formula  space group  theory  result  lab value
Co9Se8  Fm-3m  r2SCAN meta-GGA  elastic modulus c11 114 GPa; elastic modulus c12 21.2 GPa; elastic modulus c44 47.9 GPa  -
Pt4Y3  R-3  r2SCAN meta-GGA  elastic modulus c15 -3.8 GPa  -
S3Se2Sr6Te  C2/m  r2SCAN+rVV10  elastic modulus c44 46.6 GPa; elastic modulus c55 27.0 GPa; elastic modulus c66 25.0 GPa; elastic modulus c15 10.0 GPa; elastic modulus c25 -5.3 GPa; elastic modulus c35 -4.8 GPa  -
V2O3F3  P1  r2SCAN+U  elastic modulus c24 23.9 GPa; elastic modulus c25 0.9 GPa; elastic modulus c26 -1.7 GPa; elastic modulus c34 -7.1 GPa; elastic modulus c35 1.5 GPa; elastic modulus c36 2.8 GPa  -
IrS6V2  P-1  r2SCAN+rVV10  elastic modulus c45 1.0 GPa; elastic modulus c46 -0.1 GPa; elastic modulus c56 -21.1 GPa  -
NbNi2S3  P21/m  r2SCAN+rVV10  elastic modulus c46 27.9 GPa  -
Co2Fe3NbO24P6  R3  r2SCAN+U  elastic modulus c15 -2.0 GPa  -
Sc2Se3  R-3c  r2SCAN meta-GGA  elastic modulus c11 110 GPa; elastic modulus c12 50.6 GPa; elastic modulus c13 52.6 GPa; elastic modulus c33 116 GPa; elastic modulus c44 40.4 GPa; elastic modulus c14 -5.6 GPa  -
ordered Mg0.125Cd0.875O  P3m1  r2SCAN meta-GGA  elastic modulus c11 143 GPa; elastic modulus c12 106 GPa; elastic modulus c13 93.4 GPa; elastic modulus c33 109 GPa; elastic modulus c44 21.8 GPa; elastic modulus c14 -0.4 GPa  -
CoCrMn2  P4/mmm  r2SCAN meta-GGA  elastic modulus c11 224 GPa; elastic modulus c12 89.4 GPa; elastic modulus c13 61.1 GPa; elastic modulus c33 211 GPa; elastic modulus c44 115 GPa; elastic modulus c66 122 GPa  -
Ag2MnSe4Si  I-42m  r2SCAN+rVV10  elastic modulus c11 68.9 GPa; elastic modulus c12 52.9 GPa; elastic modulus c13 51.1 GPa; elastic modulus c33 75.8 GPa; elastic modulus c44 14.1 GPa; elastic modulus c66 20.9 GPa  -
Ca5Pd2  C2/c  r2SCAN meta-GGA  elastic modulus c11 44.9 GPa; elastic modulus c12 20.1 GPa; elastic modulus c13 24.9 GPa; elastic modulus c22 46.7 GPa; elastic modulus c23 27.0 GPa; elastic modulus c33 57.2 GPa  -
B4Ba7S13  C2/c  r2SCAN+rVV10  elastic modulus c11 71.3 GPa; elastic modulus c12 22.0 GPa; elastic modulus c13 21.7 GPa; elastic modulus c22 64.2 GPa; elastic modulus c23 22.4 GPa; elastic modulus c33 75.6 GPa  -
YGe2  Cmmm  r2SCAN meta-GGA  elastic modulus c11 127 GPa; elastic modulus c12 62.4 GPa; elastic modulus c13 48.6 GPa; elastic modulus c22 97.6 GPa; elastic modulus c23 44.2 GPa; elastic modulus c33 157 GPa  -
Ga3GeZr4  Pmm2  r2SCAN meta-GGA  elastic modulus c44 72.0 GPa; elastic modulus c55 60.3 GPa; elastic modulus c66 138 GPa  -
Ga2S3TeZn  P1  r2SCAN meta-GGA  elastic modulus c11 69.0 GPa; elastic modulus c12 34.7 GPa; elastic modulus c13 37.7 GPa; elastic modulus c22 69.0 GPa; elastic modulus c23 37.7 GPa; elastic modulus c33 75.0 GPa  -
AgAl2LiTe4  I-4  r2SCAN+rVV10  elastic modulus c16 -0.6 GPa  -
O8Se2SrU  P-1  r2SCAN meta-GGA  elastic modulus c11 41.2 GPa; elastic modulus c12 19.2 GPa; elastic modulus c13 32.2 GPa; elastic modulus c22 98.3 GPa; elastic modulus c23 19.5 GPa; elastic modulus c33 62.8 GPa  -
Ni5Ti  Cmmm  r2SCAN meta-GGA  elastic modulus c11 270 GPa; elastic modulus c12 172 GPa; elastic modulus c13 173 GPa; elastic modulus c22 291 GPa; elastic modulus c23 167 GPa; elastic modulus c33 290 GPa  -
Ca2Co3O8  P-1  r2SCAN+U  elastic modulus c44 34.2 GPa; elastic modulus c55 69.6 GPa; elastic modulus c66 73.0 GPa; elastic modulus c14 -3.9 GPa; elastic modulus c15 -4.6 GPa; elastic modulus c16 -4.8 GPa  -
BaS4Sc2  Pnma  r2SCAN meta-GGA  elastic modulus c44 47.5 GPa; elastic modulus c55 37.8 GPa; elastic modulus c66 41.8 GPa  -
RuSiTm  Pnma  r2SCAN meta-GGA  elastic modulus c44 70.8 GPa; elastic modulus c55 48.2 GPa; elastic modulus c66 85.7 GPa  -
zincblende InP  -  r2SCAN+rVV10 and r2SCAN  elastic modulus c11 99.8 GPa; elastic modulus c12 56.5 GPa; elastic modulus c44 45.7 GPa  C11 102.2 GPa (zinc-blende, single crystal, 298 K, average of three measurements, ultrasound velocity), C12 57.6 GPa (cubic ZnS structure), C44 45.6 GPa (zincblende, 300 K)
Ru2Ir3Zn  P4/mmm  r2SCAN meta-GGA  elastic modulus c11 620 GPa; elastic modulus c12 110 GPa; elastic modulus c13 194 GPa; elastic modulus c33 419 GPa; elastic modulus c44 152 GPa; elastic modulus c66 158 GPa  -
CaFSbZn  P4/nmm  r2SCAN meta-GGA  elastic modulus c11 124 GPa; elastic modulus c12 18.9 GPa; elastic modulus c13 36.3 GPa; elastic modulus c33 78.8 GPa; elastic modulus c44 14.9 GPa; elastic modulus c66 11.3 GPa  -
CeCsLiS3  P2_1/m  r2SCAN+rVV10  elastic modulus c44 20.2 GPa; elastic modulus c55 15.2 GPa; elastic modulus c66 18.9 GPa; elastic modulus c15 1.1 GPa; elastic modulus c25 1.9 GPa; elastic modulus c35 6.1 GPa  -
Pd2Zn2Zr  C2/m  r2SCAN meta-GGA  elastic modulus c11 218 GPa; elastic modulus c12 129 GPa; elastic modulus c13 105 GPa; elastic modulus c22 174 GPa; elastic modulus c23 135 GPa; elastic modulus c33 180 GPa  -
CoGeAs  P21/c  r2SCAN meta-GGA  elastic modulus c46 -0.1 GPa  -
Y5Ru2In  I4/mcm  r2SCAN meta-GGA  elastic modulus c11 96.4 GPa; elastic modulus c12 63.6 GPa; elastic modulus c13 45.8 GPa; elastic modulus c33 64.4 GPa; elastic modulus c44 29.9 GPa; elastic modulus c66 31.5 GPa  -
Rb4Cu3Cl10  I4/mmm  r2SCAN+rVV10  elastic modulus c11 56.4 GPa; elastic modulus c12 20.5 GPa; elastic modulus c13 26.8 GPa; elastic modulus c33 61.3 GPa; elastic modulus c44 8.5 GPa; elastic modulus c66 22.7 GPa  -
EuPtGe3  I4mm  r2SCAN meta-GGA  elastic modulus c11 140 GPa; elastic modulus c12 68.5 GPa; elastic modulus c13 72.2 GPa; elastic modulus c33 146 GPa; elastic modulus c44 39.1 GPa; elastic modulus c66 37.4 GPa  -
Br5Cs2STa  I4mm  r2SCAN+rVV10  elastic modulus c11 32.0 GPa; elastic modulus c12 5.8 GPa; elastic modulus c13 10.9 GPa; elastic modulus c33 22.4 GPa; elastic modulus c44 10.2 GPa; elastic modulus c66 4.8 GPa  -